We ran r2SCAN meta-GGA on θ-TaN in P-6m2 and found that its intensity reflection coefficient at 450 nm is 42 %, its intensity reflection coefficient at 550 nm is 41 %, its intensity reflection coefficient at 633 nm is 41 % and its intensity reflection coefficient at 650 nm is 41 %. We ran r2SCAN meta-GGA on Zr2CAs in P63/mmc and found that its intensity reflection coefficient at 450 nm is 41 %, its intensity reflection coefficient at 550 nm is 39 %, its intensity reflection coefficient at 633 nm is 42 % and its intensity reflection coefficient at 650 nm is 42 %. We ran r2SCAN meta-GGA on Cu3Ag2Au4 in C2/m and found that its intensity reflection coefficient at 450 nm is 51 %, its intensity reflection coefficient at 550 nm is 65 %, its intensity reflection coefficient at 633 nm is 78 % and its intensity reflection coefficient at 650 nm is 82 %. We ran r2SCAN meta-GGA on NiRuSn4 in I4/mcm and found that its intensity reflection coefficient at 450 nm is 49 %, its intensity reflection coefficient at 550 nm is 49 %, its intensity reflection coefficient at 633 nm is 47 % and its intensity reflection coefficient at 650 nm is 47 %. When RuIr5Ga6 in Immm is calculated with r2SCAN meta-GGA, the intensity reflection coefficient at 450 nm is 44 %, the intensity reflection coefficient at 550 nm is 46 %, the intensity reflection coefficient at 633 nm is 47 % and the intensity reflection coefficient at 650 nm is 48 %. When CaCo4Sn2Ge4 in I-42m is calculated with r2SCAN meta-GGA, the intensity reflection coefficient at 450 nm is 51 %, the intensity reflection coefficient at 550 nm is 55 %, the intensity reflection coefficient at 633 nm is 53 % and the intensity reflection coefficient at 650 nm is 53 %. We ran r2SCAN meta-GGA on Zr4Rh12P in Im-3m and found that its intensity reflection coefficient at 450 nm is 57 %, its intensity reflection coefficient at 550 nm is 57 %, its intensity reflection coefficient at 633 nm is 54 % and its intensity reflection coefficient at 650 nm is 53 %. When TiPd6Zn5 in P2/m is calculated with r2SCAN meta-GGA, the intensity reflection coefficient at 450 nm is 58 %, the intensity reflection coefficient at 550 nm is 59 %, the intensity reflection coefficient at 633 nm is 61 % and the intensity reflection coefficient at 650 nm is 61 %.